Simulation summary

Q: What does r²SCAN give for the Zr-Pt-Ag compound Zr2Pt9Ag (P4/mmm, tetragonal)?
A: The ħω_p is 4.31 eV, the root-mean-square Fermi velocity is 4.06 ×10⁵ m/s, the product of resistivity and mean free path is 11.9 ×10⁻¹⁶ Ω m², the ħω_p,min is 3.69 eV, the maximum Drude plasma frequency is 4.58 eV and the product of resistivity and electron mean free path along the most favourable axis is 10.6 ×10⁻¹⁶ Ω m².

Task: estimate the r²SCAN result for HfCr5P3 (hafnium chromium phosphide) (P2_1/m, monoclinic).
Answer: ħω_p 1.68 eV, root-mean-square Fermi velocity 1.53 ×10⁵ m/s, product of resistivity and mean free path 29.1 ×10⁻¹⁶ Ω m², ħω_p,min 1.11 eV, maximum Drude plasma frequency 1.92 eV and product of resistivity and electron mean free path along the most favourable axis 23.4 ×10⁻¹⁶ Ω m²

Q: What does r²SCAN give for the Hf-Ni-Pt compound Hf4NiPt3 (Pm, monoclinic)?
A: The ħω_p is 3.10 eV, the root-mean-square Fermi velocity is 3.23 ×10⁵ m/s, the product of resistivity and mean free path is 17.8 ×10⁻¹⁶ Ω m², the ħω_p,min is 2.83 eV, the maximum Drude plasma frequency is 3.37 eV and the product of resistivity and electron mean free path along the most favourable axis is 15.6 ×10⁻¹⁶ Ω m².

Task: estimate the r²SCAN result for Ba2Ir2GaSn3 (Cm).
Answer: ħω_p 3.31 eV, root-mean-square Fermi velocity 4.38 ×10⁵ m/s, product of resistivity and mean free path 21.3 ×10⁻¹⁶ Ω m², ħω_p,min 2.22 eV, maximum Drude plasma frequency 4.30 eV and product of resistivity and electron mean free path along the most favourable axis 13.1 ×10⁻¹⁶ Ω m²

Q: What does r²SCAN give for the Cr-Ni compound CrNi5 (P-62m, hexagonal)?
A: The ħω_p is 3.15 eV, the root-mean-square Fermi velocity is 2.24 ×10⁵ m/s, the product of resistivity and mean free path is 12.7 ×10⁻¹⁶ Ω m², the ħω_p,min is 2.82 eV, the maximum Drude plasma frequency is 3.30 eV and the product of resistivity and electron mean free path along the most favourable axis is 11.6 ×10⁻¹⁶ Ω m².

Task: estimate the r²SCAN result for Ni5Si3 (P63/mcm).
Answer: ħω_p 3.59 eV, root-mean-square Fermi velocity 3.84 ×10⁵ m/s, product of resistivity and mean free path 16.7 ×10⁻¹⁶ Ω m², ħω_p,min 3.13 eV, maximum Drude plasma frequency 4.36 eV and product of resistivity and electron mean free path along the most favourable axis 11.3 ×10⁻¹⁶ Ω m²

Task: estimate the r²SCAN result for ScZr4Se8 (R-3m).
Answer: ħω_p 3.40 eV, root-mean-square Fermi velocity 5.44 ×10⁵ m/s, product of resistivity and mean free path 24.4 ×10⁻¹⁶ Ω m², ħω_p,min 2.27 eV, maximum Drude plasma frequency 3.84 eV and product of resistivity and electron mean free path along the most favourable axis 19.0 ×10⁻¹⁶ Ω m²

Q: What does r²SCAN give for Mo3Zn2N (molybdenum zinc nitride) (P4_132, cubic)?
A: The ħω_p is 2.27 eV, the root-mean-square Fermi velocity is 2.17 ×10⁵ m/s and the product of resistivity and mean free path is 22.4 ×10⁻¹⁶ Ω m².